- Li2GeO3 (space group Cmc2_1), neodymium replacing lithium (NdLi), in the growth that favours it most: r²SCAN with HSE06 band edges (remark: further charges may be stable) E_f(q = +2, EF = E_VBM) -4.30 eV, E_f(q = +1, EF = E_VBM) 0.11 eV, E_f(q = 0, EF = E_VBM) 3.42 eV
- GaAlAs2 (space group Pmm2): r2SCAN enthalpy of formation -0.5 eV per atom
- BeCdGe2P4 (space group I-4): r2SCAN (remark: signs depend on the cell's orientation) lattice contribution to the linear electro-optic coefficient r41 -0.31 pm/V, lattice contribution to the linear electro-optic coefficient r63 -0.44 pm/V, lattice contribution to the linear electro-optic coefficient r51 -0.02 pm/V, lattice contribution to the linear electro-optic coefficient r13 -0.06 pm/V
- In2Zr6N3S6(0001) (space group R-3): r2SCAN work function 4.0 eV
- BaW2TeO9 (space group P2_1): GW (G₀W₀@r²SCAN) theoretical energy gap 5.3 eV
- LiBe3BO5 (space group P2_1): HSE06 theoretical energy gap 9.6 eV
- LuSbO3 (space group R3m): TASK (remark: doubtful) hole effective mass (harmonic mean over directions) 2.085 m₀
- Ba3Zr2O7(112) (space group I4/mmm), terminated by Ba (out of BaO), with O (out of BaO) and 2 O beneath: r2SCAN outward relaxation of surface Ba atoms relative to the slab center -0.33 Å
- NaNp2Cl8 (space group C2/m): r²SCAN+U hull distance 48 meV atom⁻¹, density 3.97 g/cc
- SrAl2C2 (space group P-3m1), at 600 K: r2SCAN a-axis κph within one 100 nm crystallite 7.6 W/m-K, intragrain lattice thermal conductivity along b for a grain size of 100 nm 7.6 W/m-K, lattice thermal conductivity κL of an individual 100 nm crystallite along the c axis 3.1 W/m-K
- SrAg2O2 (space group I4_1/amd): r2SCAN (remark: has imaginary modes) minimum phonon frequency (negative if imaginary) -86 1/cm, max. phonon frequency 596 1/cm, maximum ωLO(Γ) 596 1/cm
- CaHfPd2 (space group P4/mmm): r2SCAN average Bader volume of Ca 14.4 Å3, average Bader volume of Hf 13.8 Å3, average Bader volume of Pd 26.4 Å3
- NaAsP2O8 (space group C2/m): r2SCAN main component Vzz of the EFG tensor at Na -1.56 ×10²¹ V/m², asymmetry parameter of the electric field gradient at Na 0.24, absolute value of the nuclear quadrupole coupling constant of sodium 3.92 MHz, maximum sodium nuclear quadrupole resonance (NQR) frequency 1.98 MHz, main component Vzz of the EFG tensor at As 2.83 ×10²¹ V/m², asymmetry parameter of the electric field gradient at As 0.10
- Y2PdAg (space group P4/mmm): r2SCAN Re εr at 633 nm wavelength -3.2, ε2 at 633 nm 7.8
- YAg3Se3 (space group R-3): r2SCAN NN Ag–Se separation 2.66 Å, NN Y–Se separation 2.89 Å
- CsYAgTe3 (space group Cmcm): r2SCAN lowest plasma energy Ep over electric-field directions 0.28 eV, intermediate principal plasma energy normalized to the largest 0.87, flat-surface solar absorptance 72 %, −ε1/ε2 at 1550 nm 0.69, optical reflectivity at a wavelength of 1550 nm 57 %, absolute reflectance anisotropy between polarizations at 1550 nm 57 points